Simulation summary

PET-OMat-S (machine-learned potential) run on ordered Hf0.8Zr0.2C(110) (space group I4/m, No. 87), film thickness 20.7 Å finished: specific surface energy = 2.6 J/m²
r2SCAN+rVV10 shifted to the HSE06 gap run on K2AuTlO (space group P2_1/m, No. 11) finished: n_∞ = 3.08, high-frequency dielectric constant = 9.46, long-wavelength birefringence = 1.069, birefringence at 589 nm = 1.251, absorption threshold for vertical transitions at α = 1 μm⁻¹ = 1.01 eV